First-principles data

Compound; Space group; Functional; Remark; Result
Sr2MoCrO6; P4/mmm; PET-OMat-S (machine-learned potential); not the ground state; "volume of the unit cell 126.8 Å³; number of formula units Z 1"
K2SrCdBiSb; I212121; SevenNet-l3i5 (machine-learned potential); -; "volume of the unit cell 914.9 Å³; number of atoms in the cell 24"
K2CuAlP2; Ibam; PBE; -; "volume of the unit cell 538.1 Å³; number of formula units Z 4"
KUSe3S; P2_1/m; r2SCAN+rVV10; -; "volume of the unit cell (12 atoms) 324.8 Å³; volume per atom 27.07 Å³"
MgLaAuP2; P3m1; PET-OMAD-S (machine-learned potential); -; volume of the unit cell (Z = 1) 105.2 Å³
RbGaTe2; I4/mcm; SCAN+rVV10; -; volume of the unit cell (Z = 4) 539.3 Å³
LaAlB2O6; R-3; PBEsol; -; "volume of the unit cell (hexagonal axes) 314.2 Å³; number of atoms in the cell 30"
L12 Pd3Au; -; MACE-MPA-0 (machine-learned potential); -; volume of the unit cell (4 atoms) 64.25 Å³
BaN6; Fddd; LDA; doubtful: it relaxed to a cell whose proportions differ from the given one's by over 8%; volume of the unit cell (Z = 8) 888.4 Å³
orthorhombic CsPbBr3; Pnma; r2SCAN+D3; -; "volume of the unit cell 792.4 Å³; number of atoms in the cell 20"
Ti2Mo2CN; I-4m2; PBE; -; volume of the unit cell (Z = 2) 153.1 Å³
NiCuSb; P6_3/mmc; r²SCAN; -; "volume of the unit cell 90.30 Å³; number of formula units Z 2; volume per atom 15.05 Å³"
TbS; Fm-3m; r²SCAN; -; "volume of the unit cell 169.8 Å³; number of atoms in the cell 8"
Mg2HfTiN4; P2/m; N12; -; "volume of the unit cell 81.33 Å³; number of atoms in the cell 8"
MoPt7; I4/mmm; MACE-MPA-0 (machine-learned potential); -; "volume of the unit cell 249.9 Å³; number of formula units Z 2"
argyrodite Li6O(PO4)Cl; -; r²SCAN; -; volume of the unit cell (Z = 4) 552.8 Å³
SiC2N4; Pn-3m; CHGNet 0.3.0 (machine-learned potential); -; "volume of the unit cell (14 atoms) 301.7 Å³; volume per atom 21.55 Å³"
Sc2Ti2O7; C2/m; r2SCANh; -; "volume of the unit cell 286.0 Å³; number of formula units Z 2"
rhombohedral dysprosium oxide fluoride; -; r2SCANh; -; "volume of the unit cell (hexagonal axes) 233.1 Å³; number of atoms in the cell 18; volume per atom 12.95 Å³"
KLiPbO3; P2_1/m; r²SCAN; -; "volume of the unit cell 180.2 Å³; number of formula units Z 2"
Tm5V21B4; P6/mmm; PBE; -; "volume of the unit cell (Z = 1) 457.5 Å³; volume per atom 15.25 Å³"
NiO (nickelous oxide); P4_2/mnm; PBEsol; -; "volume of the unit cell (Z = 4) 86.52 Å³; volume per atom 10.81 Å³"
In3GaS6; R3; PBE; -; "volume of the unit cell (hexagonal axes) 654.5 Å³; number of formula units Z 3; volume per atom 21.82 Å³"
ZnSnO3 (zinc tin trioxide); Cm; rigid-ion Morse (force field); doubtful: it relaxed to a cell whose proportions differ from the given one's by over 8%; "volume of the unit cell 244.2 Å³; number of formula units Z 4"